KAcNb6Cl18 (R3); r2SCAN+rVV10; E_f -1.9 eV per atom
PbPtS (P213); r2SCAN+rVV10; E_f -0.5 eV per atom
Ni21Cd5In9Sb7 (P3, No. 143); r²SCAN; E_f 0.0 eV per atom
Sc3ZrN (Pm-3m); r²SCAN; E_f -0.7 eV per atom
Hf2V2C3 (I4/mmm, No. 139); BEEF-vdW (remark: doubtful: it includes the strain energy of another functional's geometry); E_f -0.5 eV per atom
Sc11Si10 (I4/mmm); r²SCAN; E_f -0.8 eV per atom
ZnLaSn (I4/mmm); GGA-PBEsol; E_f -0.5 eV per atom
perovskite NaNiF3; r2SCAN+U; E_f -2.6 eV per atom